First-principles data

| Crystal | Space group | Functional | Result |
|---|---|---|---|
| Pt | R-3m | DFT (PBEsol) | unit cell volume (hexagonal axes) 135.7 Å³; number of atoms in the cell 9 |
| AgAuClBr | P3m1 | DFT (PBEsol) | unit cell volume (4 atoms) 106.7 Å³ |
| Co2FePd4Pt2 | C2/m | EAM (force field) | unit cell volume 245.6 Å³; number of formula units Z 2; volume per atom 13.65 Å³ |
| CsF4Rb3 | Pm-3m | PET-MAD-S 1.6 (machine-learned potential) | unit cell volume 189.2 Å³; number of formula units Z 1 |
| Ba2Cu3O7Y | Pmmm | r²SCAN+rVV10 | unit cell volume 169.8 Å³; number of atoms in the cell 13; volume per atom 13.06 Å³ |
| cubic PSn | - | PET-MAD-S 1.6 (machine-learned potential) | unit cell volume (8 atoms) 171.0 Å³ |
| BiCuOTe | P4/nmm | DFT (r2SCAN) | unit cell volume 156.4 Å³; number of atoms in the cell 8 |
| Al2BiSbO8 | Immm | HSE12 | unit cell volume 251.4 Å³; number of atoms in the cell 24; volume per atom 10.47 Å³ |
| Hg5Se4Te2Zn | P3m1 | HISS | unit cell volume 356.6 Å³; number of atoms in the cell 12; volume per atom 29.72 Å³ |
| V2NiSi2 | C2/m | DFT (PBEsol) | unit cell volume 248.6 Å³; number of formula units Z 4 |
| LuN2V | P6_3/mmc | DFT (PBEsol) | unit cell volume 83.10 Å³; number of atoms in the cell 8; volume per atom 10.39 Å³ |
| Ag16B8In7LuS32 | I-4 | hybrid DFT (HSE06) | unit cell volume (128 atoms) 2611 Å³ |
| AgBi2NaS4 | I-4m2 | DFT (r2SCAN) | unit cell volume 366.4 Å³; number of atoms in the cell 16; volume per atom 22.90 Å³ |
| CaNi3Se4 | R-3m | DFT (r2SCAN) | unit cell volume (hexagonal axes) 477.8 Å³; number of atoms in the cell 24 |
| Mg4MnRu3Al4 | Immm | MACE-MPA-0 (machine-learned potential) | unit cell volume 448.6 Å³; number of formula units Z 2 |
| CuHgSTe | P-4m2 | MACE-MPA-0 (machine-learned potential) | unit cell volume 208.6 Å³; number of atoms in the cell 8 |